Calculated properties

Ti<sub>3</sub>RhIr<sub>2</sub>Ga<sub>3</sub> [P-62m] by r²SCAN -> Ga-site V<sub>zz</sub> 8.18 ×10²¹ V/m², gallium electric field gradient (EFG) asymmetry parameter 0.04, magnitude of the Ga quadrupole coupling constant 33.8 MHz, frequency of the uppermost Ga NQR line 16.9 MHz
Sr3BiGaO6 [P21/c] by r²SCAN -> Bi-site V<sub>zz</sub> -52.1 ×10²¹ V/m², bismuth electric field gradient (EFG) asymmetry parameter 0.24, magnitude of the Bi quadrupole coupling constant 532 MHz, frequency of the uppermost Bi NQR line 88.2 MHz, Ga-site V<sub>zz</sub> 8.54 ×10²¹ V/m², gallium electric field gradient (EFG) asymmetry parameter 0.08
Rb<sub>2</sub>PbSnBi<sub>2</sub> [P3m1] by r2SCAN+rVV10 -> Pb-site V<sub>zz</sub> -21.3 ×10²¹ V/m², lead electric field gradient (EFG) asymmetry parameter 0.00, Sn-site V<sub>zz</sub> -13.6 ×10²¹ V/m², tin electric field gradient (EFG) asymmetry parameter 0.00
Sc<sub>4</sub>ZrAl<sub>2</sub> [R-3m] by r²SCAN -> Zr-site V<sub>zz</sub> -0.55 ×10²¹ V/m², zirconium electric field gradient (EFG) asymmetry parameter 0.00, magnitude of the Zr quadrupole coupling constant 2.34 MHz, frequency of the uppermost Zr NQR line 0.703 MHz, Al-site V<sub>zz</sub> 0.70 ×10²¹ V/m², aluminum electric field gradient (EFG) asymmetry parameter 0.00
Tm2CdGe2 [P4/mbm] by r²SCAN -> Cd-site V<sub>zz</sub> -3.51 ×10²¹ V/m², cadmium electric field gradient (EFG) asymmetry parameter 0.00, Ge-site V<sub>zz</sub> -11.4 ×10²¹ V/m², germanium electric field gradient (EFG) asymmetry parameter 0.42, magnitude of the Ge quadrupole coupling constant 54.0 MHz, frequency of the uppermost Ge NQR line 8.87 MHz
Ta<sub>3</sub>Ru<sub>4</sub>Sn [Pmmm] by r²SCAN -> Sn-site V<sub>zz</sub> 5.99 ×10²¹ V/m², tin electric field gradient (EFG) asymmetry parameter 0.65
Ru<sub>4</sub>ZnAl<sub>5</sub> [P4/mmm] by r²SCAN -> Zn-site V<sub>zz</sub> -6.16 ×10²¹ V/m², zinc electric field gradient (EFG) asymmetry parameter 0.00, magnitude of the Zn quadrupole coupling constant 18.2 MHz, frequency of the uppermost Zn NQR line 5.45 MHz
Ba3SnO [Imma] by r2SCAN+rVV10 -> Sn-site V<sub>zz</sub> 0.13 ×10²¹ V/m², tin electric field gradient (EFG) asymmetry parameter 0.93, O-site V<sub>zz</sub> -0.03 ×10²¹ V/m²